Calculated properties

compound & symmetry & theory & remark & result \\
\hline
SrB6O10 & Cc & r2SCAN+rVV10 & - & unit-cell volume 894.2 Å³; number of formula units Z 4 \\
BaSr$_{3}$S$_{4}$ & Cmmm, orthorhombic & DFT (r2SCAN) & - & unit-cell volume 463.8 Å³; number of atoms in the cell 16 \\
Ca$_{4}$Ag$_{4}$Te$_{4}$I$_{3}$Cl & Cm, monoclinic & SevenNet-l3i5+D3(BJ) (machine-learned potential) & - & unit-cell volume (32 atoms) 972.0 Å³ \\
GaAlP$_{2}$ & R3m, rhombohedral & DFT (PBE) & - & unit-cell volume (hexagonal axes) 250.6 Å³; number of formula units Z 3; volume per atom 20.88 Å³ \\
Sc$_{3}$GaAlN$_{5}$ & R3m, rhombohedral & r2SCAN+rVV10 & - & unit-cell volume (hexagonal axes) 308.8 Å³; number of formula units Z 3 \\
WTiS$_{2}$Se$_{2}$ & P$\bar{6}$m2, hexagonal & PBE+D3(BJ) & - & unit-cell volume 114.5 Å³; number of atoms in the cell 6 \\
sulfur dioxide & Aea2, orthorhombic & DFT (LDA) & - & unit-cell volume (12 atoms) 180.3 Å³ \\
Al$_{2}$VO$_{5}$ & Cmcm, orthorhombic & hybrid DFT (HSE06) & - & unit-cell volume (Z = 4) 319.4 Å³ \\
TiTa$_{2}$Os$_{4}$IrB$_{2}$ & P4/mbm, tetragonal & DFT (PBE) & - & unit-cell volume (20 atoms) 268.2 Å³ \\
CoRh$_{2}$Al$_{3}$ & P$\bar{3}$m1, trigonal & DFT (PBEsol) & - & unit-cell volume 75.42 Å³; number of atoms in the cell 6 \\
GeSi5C5Sn & P3m1 & DFT (PBEsol) & - & unit-cell volume (12 atoms) 150.5 Å³ \\
NaSn$_{2}$As$_{2}$ & R$\bar{3}$m, rhombohedral & rev-vdW-DF2 & - & unit-cell volume (hexagonal axes) 392.3 Å³; number of atoms in the cell 15 \\
cadmium germanium nitride & Pna2$_{1}$, orthorhombic & DFT (r2SCAN) & - & unit-cell volume (16 atoms) 209.9 Å³ \\
MnRuPtCo & P4mm, tetragonal & MACE-MPA-0 (machine-learned potential) & not the ground state & unit-cell volume 54.49 Å³; number of atoms in the cell 4; volume per atom 13.62 Å³ \\
RuFe$_{2}$Pd & P4/mmm, tetragonal & DFT (PBE) & doubtful & unit-cell volume (Z = 1) 55.02 Å³ \\
Be(N$_{3}$)Cl & Pnna, orthorhombic & r2SCAN+rVV10 & - & unit-cell volume (20 atoms) 356.0 Å³ \\